Calculations on V3HgN2 (space group P63/mmc) with DFT (PBEsol) yield a volume of the conventional unit cell of 134.0 Å³ and a number of atoms in the cell of 12.
Calculations on KBS3 (space group P21/c) with r2SCAN meta-GGA yield a volume of the conventional unit cell of 451.6 Å³, a number of formula units Z of 4 and a volume per atom of 22.58 Å³.
With r2SCAN+D3(BJ), we obtain for bismuth sulfochloride (space group P3m1) a volume of the conventional unit cell (Z = 1) of 84.44 Å³.
With r2SCAN meta-GGA, we obtain for Fr2RbScF6 (space group Fm-3m) a volume of the conventional unit cell (Z = 4) of 842.0 Å³.
With r2SCAN meta-GGA, we obtain for TiGaAl (space group Cmcm) a volume of the conventional unit cell (Z = 4) of 190.1 Å³.
Calculations on ZnIn2SnN4 (space group I-4) with DFT (PBEsol) yield a volume of the conventional unit cell (Z = 2) of 230.7 Å³ and a volume per atom of 14.42 Å³.
With PBEsol+D3, we obtain for Be2Br3Cl (space group Cm) a volume of the conventional unit cell of 290.4 Å³ and a number of atoms in the cell of 12.
With r2SCAN meta-GGA, we obtain for Ga4Al2PSb5 (space group P3m1) a volume of the conventional unit cell (12 atoms) of 331.3 Å³ and a volume per atom of 27.61 Å³.
With PET-OMat-S (machine-learned potential), we obtain for Ti2Ag (space group I4/mmm) a volume of the conventional unit cell of 103.9 Å³ and a number of atoms in the cell of 6.
Calculations on Mg3ZnO4 (space group Pmmm) with rSCAN yield a volume of the conventional unit cell of 74.62 Å³ and a number of formula units Z of 1.
With DFT (PBEsol), we obtain for Ge3C (space group Imm2) a volume of the conventional unit cell (16 atoms) of 270.4 Å³.
Calculations on FeAlGe (space group P4/nmm) with HISS yield a volume of the conventional unit cell (Z = 2) of 82.64 Å³ and a volume per atom of 13.77 Å³.
Calculations on malayaite (CaSnSiO5) with r2SCAN0 yield a volume of the conventional unit cell of 385.9 Å³ and a number of atoms in the cell of 32.
With r2SCAN meta-GGA, we obtain for La2CoGa8 (space group P4/mmm) a volume of the conventional unit cell of 216.5 Å³ and a number of formula units Z of 1.
Calculations on InPbO3 (space group P-31m) with DFT (PBEsol) yield a volume of the conventional unit cell of 184.7 Å³, a number of atoms in the cell of 10 and a volume per atom of 18.47 Å³.
Calculations on Na6BaI8 (space group Fm-3m) with r2SCAN+rVV10 yield a volume of the conventional unit cell (60 atoms) of 2164 Å³.